Calculated properties

## KMgAs (P6₃/mmc)
r2SCAN+rVV10 results
formation energy: -0.70 eV per atom